When NpCsSF2 (Cmcm) is calculated with r²SCAN, the atomisation energy per atom is 4.95 eV atom⁻¹ and the calculated density is 5.82 g/cc.

When holes in MgSc2HfN4 (P2/m) is calculated with r2SCAN+SOC (remark: The undoped crystal's own electrons and holes change the coefficient by 10 μV/K or more up to 10¹⁸ per cm³ at 300 K, up to 10²⁰ at 600 K and up to 10²⁰ at 900 K, and the second set's often at heavier doping and lower temperature too. Those values, of which some even have their sign reversed, hang on the gap, and on giving electrons and holes the same relaxation time. r2SCAN usually makes a gap too narrow. HSE06 gives these bands a gap of 0.72 eV), the Seebeck coefficient α for a doping density of 1e+18/cm³ at 900 K is -83 uV/K, the Seebeck coefficient α for a doping density of 1e+19/cm³ at 900 K is -53 uV/K, the Seebeck coefficient α for a doping density of 1e+20/cm³ at 900 K is 175 uV/K and the Seebeck coefficient α for a doping density of 1e+21/cm³ at 900 K is 129 uV/K.